Within r²SCAN, La2Pd3ZnSb4 [P-4m2] is found to have a quadrupole coupling size (Zn) of 6.63 MHz and a highest NQR line (Zn) of 1.99 MHz.
Co2 Ga2 Ir2 Mn1 Ti1 [P4̄m2, tetragonal] was studied in r²SCAN, where its quadrupole coupling size (Mn) equals 2.39 MHz, its highest NQR line (Mn) equals 0.716 MHz, its field gradient Vzz (Co) equals -1.67 ×10²¹ V/m², its quadrupole coupling size (Co) equals 16.9 MHz and its highest NQR line (Co) equals 3.62 MHz.
Li2 Mg2 O12 S3 [Pbcn, orthorhombic] was studied in r²SCAN, where its quadrupole coupling size (Mg) equals 1.20 MHz and its highest NQR line (Mg) equals 0.345 MHz.
Within r²SCAN, the barium lanthanum silver oxide Ba₂LaAg₅O₆ [C2/m, monoclinic] is found to have a quadrupole coupling size (La) of 44.1 MHz and a highest NQR line (La) of 9.42 MHz.
the hafnium zirconium cobalt hydride HfZrCo₂H₆ [Amm2, orthorhombic] was studied in r²SCAN, where its quadrupole coupling size (Zr) equals 15.6 MHz and its highest NQR line (Zr) equals 4.52 MHz.
Within r²SCAN, the lithium europium nitride Li₄EuN₂ [I4₁/amd, tetragonal] is found to have a quadrupole coupling size (N) of 0.366 MHz and a highest NQR line (N) of 0.329 MHz.
Within r²SCAN, CsTaCl2F4 [P42/mcm] is found to have a quadrupole coupling size (Ta) of 2893 MHz, a highest NQR line (Ta) of 620 MHz, a field gradient Vzz (Cl) of 9.12 ×10²¹ V/m², a field gradient's asymmetry (Cl) of 0.21, a quadrupole coupling size (Cl) of 18.0 MHz and a highest NQR line (Cl) of 9.07 MHz.
Within r²SCAN, ScHf2Pd4Si4 [Immm] is found to have a quadrupole coupling size (Hf) of 854 MHz, a highest NQR line (Hf) of 167 MHz, a field gradient Vzz (Pd) of -3.82 ×10²¹ V/m², a field gradient's asymmetry (Pd) of 0.23, a quadrupole coupling size (Pd) of 60.9 MHz and a highest NQR line (Pd) of 18.1 MHz.
the rubidium lanthanum protactinium selenide Rb₃La₃PaSe₈ [R3̄m, rhombohedral] was studied in r2SCAN+rVV10, where its quadrupole coupling size (La) equals 28.5 MHz and its highest NQR line (La) equals 6.08 MHz.
Within r2SCAN+rVV10, P1 Rb1 S4 Zn1 [P2₁/m, monoclinic] is found to have a quadrupole coupling size (Zn) of 14.7 MHz, a highest NQR line (Zn) of 4.20 MHz, a field gradient Vzz (P) of 1.12 ×10²¹ V/m² and a field gradient's asymmetry (P) of 0.09.
Within r²SCAN, MoNi2Pd6 [C2/m] is found to have a quadrupole coupling size (Ni) of 12.8 MHz and a highest NQR line (Ni) of 6.53 MHz.
Within r²SCAN, the Ca-Zn-Ga compound CaZn₂Ga₂ [I4/mmm, tetragonal] is found to have a quadrupole coupling size (Zn) of 7.46 MHz, a highest NQR line (Zn) of 2.24 MHz, a field gradient Vzz (Ga) of -4.73 ×10²¹ V/m², a field gradient's asymmetry (Ga) of 0.00, a quadrupole coupling size (Ga) of 19.5 MHz and a highest NQR line (Ga) of 9.77 MHz.
Co1 Mo2 O10 Sb2 [C2/c, monoclinic] was studied in r2SCAN+U, where its quadrupole coupling size (Mo) equals 4.72 MHz, its highest NQR line (Mo) equals 1.30 MHz, its field gradient Vzz (Sb) equals -39.2 ×10²¹ V/m², its field gradient's asymmetry (Sb) equals 0.17, its quadrupole coupling size (Sb) equals 515 MHz and its highest NQR line (Sb) equals 154 MHz.
Within r2SCAN+U, Cs₂Co(SO₄)₂·6H₂O [P2₁/c, monoclinic] is found to have a quadrupole coupling size (Co) of 106 MHz, a highest NQR line (Co) of 22.5 MHz, a field gradient Vzz (S) of -0.60 ×10²¹ V/m², a field gradient's asymmetry (S) of 0.89, a quadrupole coupling size (S) of 1.01 MHz and a highest NQR line (S) of 0.568 MHz.
zinc germanium arsenide [R3m, rhombohedral] was studied in r²SCAN, where its quadrupole coupling size (Ge) equals 36.6 MHz and its highest NQR line (Ge) equals 6.10 MHz.
Within r²SCAN, the bismuth indium oxide Bi₃In₅O₁₂ [Ia3̄d, cubic] is found to have a quadrupole coupling size (O) of 2.26 MHz and a highest NQR line (O) of 0.653 MHz.